Q: What does HSE06 give for the (100) surface of CaAlSiN3 [P21] (ending in AlN over Ca, from the bulk band edges)?
A: The E_vac − E_VBM is 4.35 eV.

Q: What does PET-OMat-S (machine-learned potential) give for CuAg2GeTe4 [I-42m, no. 121] (remark: without LO-TO splitting)?
A: The highest optical phonon frequency at Γ is 199 1/cm.

Q: What does LDA give for ordered AlP0.5As0.5 [I-42d, no. 122]?
A: The theoretical band gap is 1.39 eV.

Task: estimate the HSE06 result for P on Ga's site in Ga3AlP4 [P-43m].
Answer: (2+/+) defect level above the top of the valence band 1.21 eV, (2+/+) defect level below the bottom of the conduction band 1.09 eV, (+/0) defect level above the top of the valence band 1.33 eV, (+/0) defect level below the bottom of the conduction band 0.97 eV, (0/-) defect level above the top of the valence band 2.10 eV and (0/-) defect level below the bottom of the conduction band 0.20 eV

Task: estimate the r2SCAN result for ZnIr2Sc [P4/mmm, no. 123].
Answer: unscreened Drude plasma frequency ħω_p 5.23 eV, smallest principal value of unscreened ħω_p 4.33 eV, lowest plasmon excitation energy 13.26 eV, localized surface plasmon resonance quality factor −ε_1/ε_2 at 633 nm 0.40, solar-weighted absorptance of an optically thick sample 38 % and fraction of daylight transmitted by a 10-nm-thick film 27 %

Q: What does r2SCAN give for Rh2LaP [Cmcm, no. 63]?
A: The modulus of elasticity in shear is 56 GPa and the modulus of elasticity is 148 GPa.

Task: estimate the PBEsol result for ZnCdMgSe3 [P63mc, no. 186].
Answer: minimum optical phonon frequency ω_min at the Γ point (imaginary modes negative) 22.04 1/cm

Task: estimate the r²SCAN+rVV10 result for Bi3Pd4SrBa2 [P-4m2, no. 115].
Answer: absolute value of eQV_zz/h at the strontium nucleus 69.0 MHz and highest-frequency Sr NQR line 11.5 MHz

Task: estimate the r2SCAN result for GaAgBa3 [C2/m, no. 12].
Answer: g(E_F) 0.80 per eV per atom

Task: estimate the HSE06+SOC result for p-type transport in gold(I) iodide (AuI) [P42/ncm, no. 138].
Answer: S at carrier concentration 1e+18 cm⁻³ and T = 900 K 559 μV/K, S at carrier concentration 1e+19 cm⁻³ and T = 900 K 363 μV/K, S at carrier concentration 1e+20 cm⁻³ and T = 900 K 186 μV/K and S at carrier concentration 1e+21 cm⁻³ and T = 900 K 101 μV/K

Task: estimate the MACE-MPA-0 (machine-learned potential) result for ordered Ba0.8Ca0.2Te [R-3m, no. 166].
Answer: formation energy -1.77 eV per atom

Task: estimate the r2SCAN result for a (111) slab of HgCa3 [Pnma, no. 62].
Answer: vacuum work function 2.76 eV

Q: What does r²SCAN+rVV10 give for Rb3GePSe7 [P-1]?
A: The ∂E_g/∂p is -39.5 meV/GPa, the theoretical hydrostatic deformation potential of the gap (dE_g/dlnV) is 0.63 eV, the theoretical V(∂E_g^dir/∂V) is 0.63 eV and the bulk modulus −V(∂P/∂V) is 16.0 GPa.

Task: estimate the r2SCAN result for yttrium carbodiimide (Y2(CN2)3) [C2/m, no. 12].
Answer: phonon cut-off frequency ν_max 2264 1/cm, ω_LO,max at Γ 2261 1/cm, average phonon frequency ⟨ω⟩ 590 1/cm, first-moment Debye temperature 1131 K, largest gap in the vibrational density of states (VDOS) 673 1/cm and vibrational energy at 0 K 109.6 meV/atom

Task: estimate the r2SCAN result for BaN3Cl [P21/m, no. 11].
Answer: elastic stiffness constant C11 88.8 GPa, elastic stiffness constant C12 29.3 GPa, elastic stiffness constant C13 21.6 GPa, elastic stiffness constant C22 58.7 GPa, elastic stiffness constant C23 27.6 GPa and elastic stiffness constant C33 51.6 GPa

Q: What does r2SCAN give for GaAgScY [F-43m, no. 216]?
A: The lightness in the CIE L*a*b* color space is 72, the CIELAB a* (+ red, − green) is 4, the CIELAB b* is 2 and the CIELAB chroma C* is 4.